Computed values

| crystal | space group | case | functional | remark | result |
|---|---|---|---|---|---|
| magnesium manganese sulfide (Mg3MnS4) | P2/c | at 300 K | r2SCAN | - | median MFP of heat-carrying phonons 43 nm; median v_g (heat carriers) 3.9 km/s; median phonon lifetime (heat-carrying modes) 8.6 ps |
| HgZn2SeTe2 | P3m1 | - | r2SCAN | - | frequency of the lowest Γ-point optical mode (negative values denote imaginary frequencies) 23.27 cm⁻¹; lattice thermal conductivity (κ_xx + κ_yy + κ_zz)/3 at 300 K 1.333 W/(m·K); κ_L perpendicular to c at 300 K 1.545 W/(m·K); phonon thermal conductivity along the c-axis at 300 K 0.910 W/(m·K); orientation-averaged phonon thermal conductivity at 300 K for isotopically pure material 1.347 W/(m·K) |
| calcium gallium sulfide (Ca2Ga2S5) | Pbca | - | Boltzmann equation in r2SCAN | - | relative coherence contribution to the lattice thermal conductivity at 300 K (BTE, r2SCAN) 56.40 %; average phonon linewidth-to-frequency ratio at 300 K from the Boltzmann transport equation with r2SCAN 5.32 % |
| AuBi | P63/mmc | - | HSE06 | - | calculated band gap 0.00 eV |
| thallium fluoride (TlF3) | Pnma | (031) face, outermost layer 0.5 F (out of 2 F), subsurface a half layer of F, 0.5 F (out of 2 F), a half layer of Tl, a half layer of Tl, 1.5 F (out of 2 F), a half layer of F, F, 1.5 F (out of 2 F) and Tl | r2SCAN | - | surface energy per unit area 0.49 J m⁻² |
| Li3Cl2At | Imm2 | - | rev-vdW-DF2 | - | frequency of the lowest Γ-point optical mode (negative values denote imaginary frequencies) 59.67 cm⁻¹ |
| RbYHf2O6 | P2/m | - | r2SCAN0 | - | ΔE_f -3.48 eV/atom |
| Zr3NiIrCuAl3 | P-6 | - | r2SCAN | - | Fermi-level DOS projected onto Zr 4d orbitals (per eV per Zr atom) 0.45; Fermi-level DOS projected onto Ni 3d orbitals (per eV per Ni atom) 0.18; Fermi-level DOS projected onto Ir 5d orbitals (per eV per Ir atom) 0.22; Fermi-level DOS projected onto Cu 3d orbitals (per eV per Cu atom) 0.089; Fermi-level DOS projected onto Al 3p orbitals (per eV per Al atom) 0.16 |
| Ca6Ge2O | Fm-3m | hole carriers | r2SCAN + spin-orbit coupling | The undoped crystal's own electrons and holes change the coefficient by 10 μV/K or more up to 10¹⁹ per cm³ at 600 K and up to 10²⁰ at 900 K, and the second set's often at heavier doping and lower temperature too. Those values, of which some even have their sign reversed, hang on the gap, and on giving electrons and holes the same relaxation time. r2SCAN usually makes a gap too narrow. HSE06 gives these bands a gap of 0.79 eV | maximum PF/τ at 300 K 23 ×10¹⁰ W/(m K² s); maximum PF/τ at 600 K 33 ×10¹⁰ W/(m K² s); maximum PF/τ at 900 K 39 ×10¹⁰ W/(m K² s) |
| BaZn3S4 | I-42m | - | r2SCAN | - | V/N 22.3 Å³ per atom |
| vanadium gallium phosphide (V6GaP) | Pm-3 | - | r2SCAN | - | V 3d orbital occupancy per atom 4.0; centroid of the occupied V 3d PDOS (E_F = 0) -1.51 eV; Ga 4s orbital occupancy per atom 1.2; centroid of the occupied Ga 4s PDOS (E_F = 0) -7.44 eV; Ga 4p orbital occupancy per atom 2.8; centroid of the occupied Ga 4p PDOS (E_F = 0) -2.79 eV |
| C4H8N2O2Se | P-1 | -1.5% uniaxial strain along [010] | r2SCAN+rVV10 | - | calculated E_g (direct) 2.643 eV |
| silver gold telluride (Ag3AuTe2) | Ibam | - | r2SCAN+rVV10 | - | ε″ (interband, 0.5 eV) 1.5; ε″ (interband, 0.75 eV) 3.5; ε″ (interband, 1 eV) 6.7; ε″ (interband, 1.25 eV) 10; ε″ (interband, 1.5 eV) 15; ε″ (interband, 2 eV) 15 |
| Bi2Se2Te | - | sulfur atom occupying a selenium lattice site (SSe) (3-fold site) in a sheet, 25% S | r2SCAN | doubtful | ionization potential 5.67 eV |
| aluminum antimonide (AlSb) | P63/mmc | +1% biaxial strain in the (0001) plane | PBEsol | - | frequency of the lowest Γ-point optical mode (negative values denote imaginary frequencies) 106.4 cm⁻¹ |
| C18H14FNO4 | P21 | - | HSE06 | - | calculated band gap 4.06 eV |